DFT results

InAl2PAs2 in No. 119, -1% axial strain in the [110] direction | GFN1-xTB (tight binding) | strain energy: 0.336 meV/atom | uniaxial tensile stress (negative in compression): -0.450 GPa
V2Fe in No. 164 | HISS | minimum optical phonon frequency ω_min at the Γ point (imaginary modes negative): 271.4 cm-1
Y3Ag2Ga4 in No. 12 | r²SCAN | formation enthalpy: -0.62 eV atom⁻¹
ScCrCo2Sb2 in No. 31 | r²SCAN | μ_0M_s: 0.15 T | spin polarization P at the Fermi energy: 58 %
calcium D-gluconate in No. 5 | r2SCAN+rVV10 | number of electrons in occupied 1s states per H atom: 0.6 | centre of gravity of the occupied H 1s states with respect to the top of the valence band: -5.53 eV | number of electrons in occupied 2p states per C atom: 2.5 | centre of gravity of the occupied C 2p states with respect to the top of the valence band: -5.33 eV | number of electrons in occupied 2p states per O atom: 4.8 | centre of gravity of the occupied O 2p states with respect to the top of the valence band: -3.44 eV
Zn3In in No. 139 | r²SCAN | mass density: 7.537 g/cm^3 | mean nearest-neighbour (NN) spacing: 2.866 Å | unit cell dimension a: 4.089 Å | length of lattice vector c: 16.39 Å | ⟨d⟩ from the Zn site to its 12 NNs: 2.894 Å
W8Mo in No. 139 | r²SCAN | ε2 at 3 eV excluding the intraband (Drude) term: 21 | ε2 at 5 eV excluding the intraband (Drude) term: 21
amorphous Zr–Al–O (18.2 at.% Zr, 18.2 at.% Al and 63.6 at.% O), interstitial chlorine (Cl_{i}) | HSE (remark: this method missed its lab check; a learned potential made the glass; only 2 of 6 sites gave a value) | standard deviation of the site distribution of vertical levels for the +1 to 0 transition, referenced to the valence band top: 0.16 eV
Mg3MoN4 in No. 31, nitrogen-site oxygen (O_{N}), crystallographic site 4b, atomic coordinates (0.23, 0.68, 0.6) | r2SCAN with HSE06 band edges (remark: further charges may be stable) | emission FWHM at 300 K for hole capture in charge state 0: 0.63 eV
Sr3Te2O9 in P63/mmc | r²SCAN | me* (DOS): 0.44 m₀ | effective density of states in the conduction band at 300 K: 7.4e+18 cm⁻³ | energy distance from the lowest conduction band to the next: 0.50 eV | effective mass of holes: 1.9 m₀ | density-of-states mass md* for holes: 1.9 m₀ | effective density of states in the valence band at 300 K: 6.4e+19 cm⁻³
Cs2AgPtO4 in Amm2 | r²SCAN | shortest Ag–O bond length: 1.99 Å | shortest Pt–O bond length: 1.99 Å | shortest Cs–O bond length: 2.98 Å
CuAgAl2Se2Te2 in No. 1 | PET-OMat-S (machine-learned potential) | formation enthalpy: -0.47 eV atom⁻¹
YbZn11 in No. 141 | r²SCAN | calculated energy gap: 0.00 eV
Bi2RuO6 in No. 12 | r²SCAN | magnetic transition temperature from mean-field theory (MFT): 555 K | paramagnetic Curie temperature θp: -401 K | spin-wave bandwidth: 277 meV | largest spin-wave velocity: 160 km/s
platinum(IV) selenide in No. 166 | r2SCAN + spin-orbit coupling (remark: The undoped crystal's own electrons and holes change the coefficient by 10 μV/K or more up to 10¹⁹ per cm³ at 300 K, up to 10²⁰ at 600 K and up to 10²⁰ at 900 K, and the second set's often at heavier doping and lower temperature too. Those values, of which some even have their sign reversed, hang on the gap, and on giving electrons and holes the same relaxation time. r2SCAN usually makes a gap too narrow. HSE06 gives these bands a gap of 0.46 eV) | undoped Seebeck coefficient at 300 K: -226 uV/K | undoped Seebeck coefficient at 600 K: -154 uV/K | undoped Seebeck coefficient at 900 K: -130 uV/K
CuAu5 in No. 65 | GGA-PBEsol | minimum optical phonon frequency ω_min at the Γ point (imaginary modes negative): 65.76 cm-1
Hf3AuC in No. 63 | r²SCAN | cell volume per atom: 17.4 Å³ per atom
uranium monoarsenide in No. 166 | r²SCAN | ρλ figure of merit along the worst transport axis: 32.9 ×10⁻¹⁶ Ω m² | spin polarization of the current: -27 %
D022 TaPd3, under biaxial strain of +1.5% in the (001) plane | r²SCAN | minimum optical phonon frequency ω_min at the Γ point (imaginary modes negative): 116.5 cm-1
Cd0.625Fe0.375Se in No. 186, randomly mixed alloy | r2SCAN+rVV10 | cell volume per atom: 26.0 Å³ per atom
Pb2MnV2O8(OH) in P21/m | r2SCAN+U | elastic constant C11: 108 GPa | elastic constant C12: 58.5 GPa | elastic constant C13: 31.0 GPa | elastic constant C22: 96.6 GPa | elastic constant C23: 56.3 GPa | elastic constant C33: 155 GPa
PZT 75/25 in No. 107, oxygen monovacancy (V_{O}), defect on 8d at 0.24, 0, 0.82, under the growth conditions where it forms most easily | r2SCAN with HSE06 band edges (remark: further charges may be stable; The perfect crystal gains by a distortion that a defect or a carrier set off in the larger supercell, so it is probably unstable at 0 K, and these numbers are for the undistorted form) | E_f(q = +2, EF = E_VBM): -3.07 eV | E_f(q = 0, EF = E_VBM): 2.27 eV
CaMgSnO4 in Imma, at 300 K | r²SCAN | κph ∥ a: 6.5 W/mK | lattice contribution to the b-axis thermal conductivity: 11 W/mK | LTC along the c-axis: 6.5 W/mK
Nb16CuPt in No. 65 | PET-OMat-S (machine-learned potential) | cell volume per atom: 17.9 Å³ per atom
C6H2PO2F5 in P21, O vacancy, site 2a at 0.26 0.17 0.03, in the growth that favours it most | r2SCAN+rVV10 with HSE06 band edges | E_form (EF at midgap): 1.59 eV
LaMg5P4 in No. 164 | r²SCAN | dip position in the reflection spectrum: 740 nm | reflectance R(λ_dip): 17 %
yttrium molybdate in No. 113, oxygen-site carbon (C_{O}), Wyck. 4e, frac. coords [0.37, 0.87, 0.69] | HSE (remark: further charges may be stable) | trap level Et − Ev (+1/-1): 3.40 eV | trap depth Ec − Et (+1/-1): 1.63 eV | trap level Et − Ev (-1/-2): 4.29 eV | trap depth Ec − Et (-1/-2): 0.74 eV
Hg2CdMnO6 in No. 2 | r2SCAN+U | shortest Mn–O bond length: 1.62 Å | shortest Hg–O bond length: 2.00 Å | shortest Cd–O bond length: 2.25 Å
Ti6AlBi in No. 38 | r²SCAN | ρλ figure of merit along the worst transport axis: 34.5 ×10⁻¹⁶ Ω m²
amorphous Ta82Nb18 oxide | r2SCAN with HSE06's shift (remark: a learned potential made the glass) | calculated Tauc gap: 4.470 eV | refractive index at 633 nm: 2.119
Ti2Ni-type Mg2Pd | r²SCAN | formation enthalpy: -0.53 eV atom⁻¹
C7H3KN2O6 in No. 15 | r2SCAN + spin-orbit coupling | VB spin splitting: 0.00 meV | valence-band spin-splitting constant: 0.00 eV Å | spin-splitting energy ΔE (CB): 0.00 meV | SOC-induced spin-splitting parameter α (conduction band): 0.00 eV Å